We ran r2SCAN meta-GGA on CaSrSi2 (Pmc2_1) and found that its occupation n_3p per Si atom is 3.6 and its band center ε_3p − E_F of occupied Si states is -2.73 eV.

We ran r2SCAN meta-GGA on Au2PtSr3 (Cmmm) and found that its occupation n_5d per Pt atom is 9.6, its band center ε_5d − E_F of occupied Pt states is -2.65 eV, its occupation n_5d per Au atom is 9.9 and its band center ε_5d − E_F of occupied Au states is -4.69 eV.

When Nb4GaB2P (P-6m2) is calculated with r2SCAN meta-GGA, the occupation n_2p per B atom is 2.4, the band center ε_2p − E_F of occupied B states is -2.89 eV, the occupation n_3p per P atom is 3.5 and the band center ε_3p − E_F of occupied P states is -3.89 eV.

When Cu2LiRb3F9 (P-3m1) is calculated with r2SCAN meta-GGA, the occupation n_4p per Rb atom is 6.0, the centroid of the occupied Rb 4p PDOS (E_VBM = 0) is -8.02 eV, the occupation n_3d per Cu atom is 8.9, the centroid of the occupied Cu 3d PDOS (E_VBM = 0) is -3.28 eV, the occupation n_2p per F atom is 5.7 and the centroid of the occupied F 2p PDOS (E_VBM = 0) is -3.06 eV.